- Ga5As3S3 (Pmm2), C on As's site, site 1c at 0.5 0 0.26: HSE06 hybrid DFT acceptor ionization energy (−/0) 0.03 eV, acceptor level (−/0) below Ec 1.68 eV
- orthorhombic BaCuScS3 (Cmcm), Mg-for-Sc substitution (Mg_Sc): r²SCAN with HSE06 band edges acceptor ionization energy (−/0) 0.03 eV, acceptor level (−/0) below Ec 1.74 eV
- cubic Y2O3, F-F pair (F_O–F_O): HSE06 hybrid DFT transition level (0/2+) above Ev 4.70 eV, transition level (0/2+) below Ec 0.96 eV, acceptor ionization energy (−/0) 5.21 eV, acceptor level (−/0) below Ec 0.44 eV, double acceptor level (2−/−) above Ev 5.59 eV, double acceptor level (2−/−) below Ec 0.07 eV
- 4H-SiC (P63mc), Cl on C's site next to a vacancy of C: r2SCAN meta-GGA (remark: Cl_C–v_C(0) has rearranged away from the named sites; Cl_C–v_C(-1) has rearranged away from the named sites) acceptor ionization energy (−/0) 2.40 eV
- tetragonal AlPS4 (P-42c), As-for-S substitution (As_S): HSE06 hybrid DFT donor level (0/+) above Ev 1.00 eV, donor ionization energy (0/+) 2.73 eV, acceptor ionization energy (−/0) 2.16 eV, acceptor level (−/0) below Ec 1.56 eV
- zinc-blende CdSe (F-43m), Se on Cd's site: r²SCAN+rVV10 with HSE06 band edges double donor level (+/2+) above Ev 0.12 eV, double donor level (+/2+) below Ec 1.40 eV, donor level (0/+) above Ev 0.53 eV, donor ionization energy (0/+) 1.00 eV, acceptor ionization energy (−/0) 1.41 eV, acceptor level (−/0) below Ec 0.12 eV
- monoclinic Sb4(P2Se6)3 (P2_1/c), vacant Se site (Va_Se), site multiplicity 4, Wyckoff letter e, coordinates 0.13 0.15 0.06: r²SCAN+rVV10 with HSE06 band edges transition level (0/2+) above Ev 0.38 eV, transition level (0/2+) below Ec 1.69 eV
- Li2Ti6O13 (C2/m), interstitial Ti: r²SCAN with HSE06 band edges (remark: further charges may be stable) triple donor level (2+/3+) above Ev 3.51 eV, triple donor level (2+/3+) below Ec 1.12 eV
- trigonal BiSnSbO6 (P312), Nb-for-Sn substitution (Nb_Sn): HSE06 hybrid DFT donor level (0/+) above Ev 2.77 eV, donor ionization energy (0/+) 0.68 eV, acceptor ionization energy (−/0) 3.04 eV, acceptor level (−/0) below Ec 0.41 eV
- cassiterite (SnO2), N-vacancy pair (N_O–Va_O): HSE06 hybrid DFT double donor level (+/2+) above Ev 1.38 eV, double donor level (+/2+) below Ec 1.46 eV
- Hf7ZrO16 (P1), Al on Hf's site, site 1a at 0.53 0.03 0.56: HSE06 hybrid DFT transition level (−/+) above Ev 1.27 eV, transition level (−/+) below Ec 4.63 eV
- orthorhombic Cu2CdGeSe4, Cu-on-Cd antisite (Cu_Cd): r²SCAN with HSE06 band edges acceptor ionization energy (−/0) 0.05 eV, acceptor level (−/0) below Ec 0.89 eV
- HfZrO4 (Pc), Si-for-Hf substitution (Si_Hf), compositionally ordered alloy: r2SCAN meta-GGA donor level (0/+) above Ev 0.33 eV, acceptor ionization energy (−/0) 4.07 eV
- alpha-Al2O3, vacant Al site (Va_Al): r2SCAN meta-GGA (remark: the host may rearrange around v_Al(+1); v_Al can rearrange into a lower defect) donor level (0/+) above Ev 0.30 eV
- amorphous Ta2O5, interstitial H, mean over sites: r2SCAN meta-GGA (remark: the same calculation in HSE06 failed its lab check; a learned potential made the glass) donor level (0/+) above Ev 3.77 eV, acceptor ionization energy (−/0) 2.87 eV, transition level (−/+) above Ev 3.32 eV
- monoclinic Zn2TeSe (Cm), Se interstitial (Se_i): r²SCAN+rVV10 with HSE06 band edges transition level (0/2+) above Ev 0.22 eV, transition level (0/2+) below Ec 1.89 eV, transition level (2−/0) above Ev 2.09 eV, transition level (2−/0) below Ec 0.02 eV